Calculated properties

PET-OMat-S (machine-learned potential) run on orthorhombic Fe2 Si3 Ti1 (Cmmm) finished: unit cell volume (12 atoms) = 168.2 Å³
PBE+rVV10L run on cubic Co1 Ni1 Ru1 Ti1 (F-43m) finished: unit cell volume (16 atoms) = 205.2 Å³
GFN1-xTB (tight binding) run on GeSi2 (I41/amd) finished: unit cell volume = 273.6 Å³, number of formula units Z = 4
TM run on tetragonal As2 Mg4 N1 (I4/mmm) finished: conventional cell volume (Z = 2) = 232.4 Å³, volume per atom = 16.60 Å³
PET-OMAD-S (machine-learned potential) run on cubic iridium (Fd-3m) finished: unit cell volume = 362.1 Å³, number of atoms in the cell = 24
HSE06 run on orthorhombic Ba1 Cd1 Sb2 Sr1 (Cmc2_1) finished: unit cell volume (Z = 4) = 714.3 Å³, volume per atom = 35.71 Å³
SevenNet-0 (machine-learned potential) run on orthorhombic zirconium diselenide (Pbcn) finished: conventional cell volume = 942.2 Å³, number of atoms in the cell = 36, volume per atom = 26.17 Å³
r2SCAN+rVV10 run on rhombohedral Cr1 O6 Ti1 V2 (R3) finished: conventional cell volume (hexagonal axes) = 297.9 Å³, number of atoms in the cell = 30
HSE06 run on Mg2Si2PSb3 (C2) finished: volume of the conventional unit cell = 438.3 Å³, number of formula units Z = 2
LDA run on 2H-silicon carbide finished: unit cell volume (4 atoms) = 40.49 Å³
PBE run on hexagonal Lu3 Sc5 Se1 (P-62m) finished: unit cell volume = 223.3 Å³, number of formula units Z = 1
PET-OMAD-S (machine-learned potential) run on AlGaPN (I-4m2) finished: unit cell volume = 206.5 Å³, number of formula units Z = 4
PBEsol run on ScAuAl (P-62m) finished: cell volume = 162.4 Å³, number of atoms in the cell = 9
BEEF-vdW run on monoclinic As1 Ga3 In1 N3 (Cm) finished: unit cell volume = 247.2 Å³, number of formula units Z = 2, volume per atom = 15.45 Å³
r2SCAN+U+rVV10 run on monoclinic Co1 F4 Sn1 (P2_1/c) finished: unit-cell volume = 325.9 Å³, number of atoms in the cell = 24
SevenNet-0 (machine-learned potential) run on orthorhombic As1 Ca1 Na1 O4 (Pnma) finished: unit cell volume = 416.8 Å³, number of formula units Z = 4
PBEsol run on cubic perovskite lead metastannate finished: unit cell volume (Z = 1) = 67.66 Å³, volume per atom = 13.53 Å³
r2SCAN run on orthorhombic Al1 Ru2 Sc8 (Imm2) finished: cell volume V = 459.4 Å³, number of formula units Z = 2
r2SCAN+rVV10 run on tetragonal Br4 Cs2 Hg2 Sn1 (I4/mmm) finished: cell volume V (Z = 2) = 627.1 Å³
CHGNet 0.3.0 (machine-learned potential) run on 9R-zinc sulfide (R3m) finished: unit cell volume (hexagonal axes, 18 atoms) = 364.6 Å³
r2SCAN+rVV10 run on tetragonal As3 Cs1 In2 Zn1 (P4_2/mmc) finished: unit cell volume = 400.7 Å³, number of formula units Z = 2
PET-OMat-S (machine-learned potential) run on Y2AuGe (Amm2) finished: cell volume = 191.6 Å³, number of atoms in the cell = 8
r2SCAN+SOC run on hexagonal Mg7 Sb1 (P-6m2) finished: cell volume V = 180.6 Å³, number of formula units Z = 1
r2SCAN run on BaCaV2Ni2Sb4 (C222) finished: unit cell volume = 477.2 Å³, number of atoms in the cell = 20